| Crystal | Symmetry | Theory | Result |
|---|---|---|---|
| LiAlI4 | I-4 | WC | volume of the unit cell (Z = 2) 479.2 Å³; volume per atom 39.93 Å³ |
| tetragonal Ga2Zr3 | No. 127 | DFT-LDA | volume of the unit cell 188.2 Å³; number of atoms in the cell 10; volume per atom 18.82 Å³ |
| trigonal TlGeSbBr6 | No. 149 | r2SCAN meta-GGA | volume of the unit cell 327.3 Å³; number of formula units Z 1 |
| BaSrIrZn6 | P3m1 | DFT (PBEsol) | volume of the unit cell (9 atoms) 178.6 Å³; volume per atom 19.84 Å³ |
| kesterite Cu2ZnSnSe4 | I-4 | MACE-MPA-0 (machine-learned potential) | volume of the unit cell (16 atoms) 383.2 Å³ |
| orthorhombic ZnAu2Sr2Si5 | No. 38 | WC | volume of the unit cell 389.7 Å³; number of atoms in the cell 20 |
| cubic RhPt3 | No. 221 | DFT (PBE) | volume of the unit cell 60.96 Å³; number of formula units Z 1 |
| tetragonal Hg2Cd3S3Te2 | No. 119 | HSE06 hybrid DFT | volume of the unit cell 586.4 Å³; number of formula units Z 2; volume per atom 29.32 Å³ |